{"formula": "CaCuGe3", "sg": "#10", "xc": "r²SCAN", "imaginary dielectric function ε2 (interband only) at 0.5 eV": 75, "imaginary dielectric function ε2 (interband only) at 0.75 eV": 40, "imaginary dielectric function ε2 (interband only) at 1 eV": 22, "imaginary dielectric function ε2 (interband only) at 1.25 eV": 20, "imaginary dielectric function ε2 (interband only) at 1.5 eV": 20, "imaginary dielectric function ε2 (interband only) at 2 eV": 18}
{"formula": "MgTiZnIn", "sg": "#47", "xc": "r²SCAN", "imaginary dielectric function ε2 (interband only) at 3 eV": 13, "imaginary dielectric function ε2 (interband only) at 5 eV": 11}
{"formula": "YMn4B", "sg": "P6/mmm", "xc": "r²SCAN", "imaginary dielectric function ε2 (interband only) at 0.5 eV": 54, "imaginary dielectric function ε2 (interband only) at 0.75 eV": 40, "imaginary dielectric function ε2 (interband only) at 1 eV": 38, "imaginary dielectric function ε2 (interband only) at 1.25 eV": 25, "imaginary dielectric function ε2 (interband only) at 1.5 eV": 20, "imaginary dielectric function ε2 (interband only) at 2 eV": 19}
{"formula": "SrRh4In2Ge4", "sg": "#121", "xc": "r²SCAN", "imaginary dielectric function ε2 (interband only) at 0.5 eV": 10, "imaginary dielectric function ε2 (interband only) at 0.75 eV": 10, "imaginary dielectric function ε2 (interband only) at 1 eV": 15, "imaginary dielectric function ε2 (interband only) at 1.25 eV": 17, "imaginary dielectric function ε2 (interband only) at 1.5 eV": 16, "imaginary dielectric function ε2 (interband only) at 2 eV": 26}
{"formula": "ScMg2In", "sg": "#38", "xc": "r²SCAN", "imaginary dielectric function ε2 (interband only) at 0.5 eV": 49, "imaginary dielectric function ε2 (interband only) at 0.75 eV": 38, "imaginary dielectric function ε2 (interband only) at 1 eV": 37, "imaginary dielectric function ε2 (interband only) at 1.25 eV": 32, "imaginary dielectric function ε2 (interband only) at 1.5 eV": 26, "imaginary dielectric function ε2 (interband only) at 2 eV": 20}
{"formula": "Sr2CaPt4Sn3", "sg": "#115", "xc": "r²SCAN", "imaginary dielectric function ε2 (interband only) at 3 eV": 8.7, "imaginary dielectric function ε2 (interband only) at 5 eV": 5.6}
{"formula": "Hf3VFe4", "sg": "#123", "xc": "r²SCAN", "imaginary dielectric function ε2 (interband only) at 0.5 eV": 48, "imaginary dielectric function ε2 (interband only) at 0.75 eV": 35, "imaginary dielectric function ε2 (interband only) at 1 eV": 25, "imaginary dielectric function ε2 (interband only) at 1.25 eV": 27, "imaginary dielectric function ε2 (interband only) at 1.5 eV": 22, "imaginary dielectric function ε2 (interband only) at 2 eV": 21}
{"formula": "Au12In3Ga", "sg": "#123", "xc": "r²SCAN", "imaginary dielectric function ε2 (interband only) at 3 eV": 7.2, "imaginary dielectric function ε2 (interband only) at 5 eV": 5.1}
{"formula": "Ca3Zn2In9", "sg": "#71", "xc": "r²SCAN", "imaginary dielectric function ε2 (interband only) at 3 eV": 13, "imaginary dielectric function ε2 (interband only) at 5 eV": 3.6}
{"formula": "Ta2PdGa3", "sg": "#194", "xc": "r²SCAN", "imaginary dielectric function ε2 (interband only) at 3 eV": 16, "imaginary dielectric function ε2 (interband only) at 5 eV": 15}
{"formula": "YPdIn6", "sg": "P4/mmm", "xc": "r²SCAN", "imaginary dielectric function ε2 (interband only) at 0.5 eV": 69, "imaginary dielectric function ε2 (interband only) at 0.75 eV": 65, "imaginary dielectric function ε2 (interband only) at 1 eV": 46, "imaginary dielectric function ε2 (interband only) at 1.25 eV": 34, "imaginary dielectric function ε2 (interband only) at 1.5 eV": 34, "imaginary dielectric function ε2 (interband only) at 2 eV": 34}
{"formula": "Ag2PSe5", "sg": "#1", "xc": "r²SCAN+rVV10", "imaginary dielectric function ε2 (interband only) at 0.5 eV": 19, "imaginary dielectric function ε2 (interband only) at 0.75 eV": 6.3, "imaginary dielectric function ε2 (interband only) at 1 eV": 5.4, "imaginary dielectric function ε2 (interband only) at 1.25 eV": 3.1, "imaginary dielectric function ε2 (interband only) at 1.5 eV": 3.2, "imaginary dielectric function ε2 (interband only) at 2 eV": 4.0}